We ran DFT-r2SCAN on YAgS2 [Imma] and found that its distance to the next valence band is 0.00 eV. We ran DFT-r2SCAN on Na3Sc2InSe6 [C2/m] and found that its distance to the next valence band is 0.00 eV. When W3Te4Se2 [P3m1] is calculated with r²SCAN+rVV10, the distance to the next valence band is 0.13 eV. When ZnC6H2O4N2·2H2O [P-1] is calculated with r²SCAN+rVV10, the distance to the next valence band is 0.21 eV. We ran r²SCAN+rVV10 on FrCl4F [C2/m] and found that its distance to the next valence band is 0.00 eV. When AgInTeSe [I212121] is calculated with r²SCAN+rVV10, the distance to the next valence band is 0.01 eV. We ran DFT-r2SCAN on Bi2Ti3(PO4)6 [R3] and found that its distance to the next valence band is 0.02 eV. When Si2C2H3Cl5 [P-1] is calculated with r²SCAN+rVV10, the distance to the next valence band is 0.78 eV.